Simulation summary

When Pt (fcc, Fm-3m) is measured, the plasma energy is 5.15 eV (optical). Calculations on cubic Pt (platinum) (space group Im-3m) with r2SCAN yield a unscreened plasma energy of free electrons of 9.65 eV, a lowest plasmon of 23.08 eV, a plasmonic quality −ε1/ε2 at 633 nm of 1.7, a sunlight absorbed by an opaque piece of 18 %, a daylight through a 10 nm film of 22 % and a mean interband ε2 from 800 to 2500 nm of 37.
Calculations on tetragonal AgAu6 (space group P4/mmm) with r2SCAN yield a unscreened plasma energy of free electrons of 5.85 eV, a least unscreened plasma energy over polarisations of 5.69 eV, a plasmonic quality −ε1/ε2 at 633 nm of 1.7, a sunlight absorbed by an opaque piece of 26 %, a daylight through a 10 nm film of 43 % and a width of hyperbolic range of 0.00 eV.